DFT results

crystal & space group & functional & result \\
\hline
Lu2BiSbO8 & C2 & GGA-PBEsol & lowest optical phonon at the zone centre (negative if imaginary) 89.99 cm⁻¹ \\
Ni4IrPd & P4/mmm, No. 123 & r²SCAN & reflectance (450 nm) 65 %; reflectance (550 nm) 69 %; reflectance (633 nm) 75 %; reflectance (650 nm) 75 % \\